crystal, space group, functional, remark, result
Pt2 Si2 U1, P4/nmm, r²SCAN, -, volume of the unit cell 173.6 Å³; number of formula units Z 2; volume per atom 17.36 Å³
LiSnSbCl6, P312, r2SCAN+rVV10, -, unit cell volume 234.5 Å³; number of atoms in the cell 9
Al2 As2 B1 Sb1, Imm2, GGA-PBEsol, -, unit-cell volume 254.2 Å³; number of formula units Z 2
rocksalt scandium monosulfide, -, SCAN, -, unit cell volume (8 atoms) 141.6 Å³
ScMgAl, P-62m, GGA-PBE, -, unit cell volume (Z = 3) 191.1 Å³
Ge1 O8 Si1 Zr2, I-4, rigid-ion Morse (force field), -, unit cell volume 245.9 Å³; number of formula units Z 2
Mo1 Si2 Zr1, Pmm2, GGA-PBEsol, -, volume of the conventional unit cell (Z = 1) 64.26 Å³
Li2Mg2TlGaO6, C2, GGA-PBEsol, -, cell volume V (Z = 2) 238.3 Å³
Cu1 Hf4 N2 Zn1, P-6m2, GGA-PBEsol, -, unit-cell volume 119.5 Å³; number of atoms in the cell 8
ScPtCuTl, F-43m, PET-OMat-S (machine-learned potential), -, volume of the conventional unit cell (16 atoms) 285.6 Å³; volume per atom 17.85 Å³
Al1 As3 In3 N1, P3m1, GFN1-xTB (tight binding), -, volume of the conventional unit cell (8 atoms) 181.8 Å³
InAl3B2Sb6, P3m1, GGA-PBEsol, -, unit cell volume 311.1 Å³; number of formula units Z 1
Cd1 Hg1 Se6 Zn4, P3m1, Stillinger-Weber (force field), -, volume of the conventional unit cell (12 atoms) 292.4 Å³
barium manganese tungstate, I4/mmm, GGA-PBEsol, not the ground state, unit cell volume (20 atoms) 269.3 Å³
As1 Bi1 Hg1, C2/m, r2SCAN+rVV10, -, volume of the unit cell 317.2 Å³; number of atoms in the cell 12; volume per atom 26.43 Å³
C4 Nb1 Si1 Ti2, P3m1, OFR2, -, unit cell volume (8 atoms) 101.3 Å³